## chalcopyrite CdSiSb₂
phonons at Γ and the response to a field (r2SCAN+rVV10) results
static permittivity entered in the AMSET transport calculation: 16.0
ħω_po: 18 meV